First-principles data

- Li2CaAsP (space group Cm): DFT-PBEsol (remark: doubtful: it relaxed to a cell whose proportions differ from the given one's by over 8%) volume of the conventional unit cell 536.2 Å³, number of atoms in the cell 30
- zinc-blende CuCl (space group F-43m): vdW-DF2 volume of the conventional unit cell (Z = 4) 176.8 Å³
- Pb (space group Fm-3m): SevenNet-0 (machine-learned potential) cell volume V 127.9 Å³, number of atoms in the cell 4
- Rb2PtZn (space group P-3m1): r²SCAN+rVV10 volume of the unit cell 136.9 Å³, number of atoms in the cell 4, volume per atom 34.23 Å³
- Hf2ZrIrAu2Al3 (space group Amm2): r²SCAN+SOC unit cell volume 320.4 Å³, number of atoms in the cell 18, volume per atom 17.80 Å³
- ScWMn2 (space group Fm-3m): DFT-PBEsol unit cell volume (Z = 4) 217.3 Å³
- Nb2AlC MAX phase (space group P63/mmc): r²SCAN+D3 volume of the conventional unit cell (Z = 2) 114.9 Å³
- LiH2I (space group P2_1/m): r²SCAN+D4 cell volume V 158.3 Å³, number of atoms in the cell 8
- NaBaNb2O6 (space group P4/mmm): SevenNet-0 (machine-learned potential) cell volume V 136.2 Å³, number of atoms in the cell 10
- PbAg2Se2 (space group P-3m1): DFT (r2SCAN) unit cell volume 123.2 Å³, number of formula units Z 1, volume per atom 24.64 Å³
- GaAl5As6 (space group Pmm2): GFN1-xTB (tight binding) volume of the unit cell (Z = 1) 264.6 Å³
- β-oxygen (O): rVV10 volume of the unit cell (hexagonal axes) 101.3 Å³, number of atoms in the cell 6, volume per atom 16.88 Å³
- Pb3CdSe4 (space group R-3m): r²SCAN+rVV10 unit cell volume (hexagonal axes) 653.6 Å³, number of atoms in the cell 24, volume per atom 27.23 Å³
- zinc oxide (ZnO) (space group R3m): r²SCAN+D3(BJ)-ATM unit-cell volume (hexagonal axes) 211.1 Å³, number of atoms in the cell 18
- HfZr3Ti4As4 (space group Amm2): hybrid DFT (HSE06) volume of the unit cell 417.6 Å³, number of formula units Z 2, volume per atom 17.40 Å³
- Zr3TiO8 (space group I-42m): DFT (r2SCAN) unit cell volume 265.9 Å³, number of atoms in the cell 24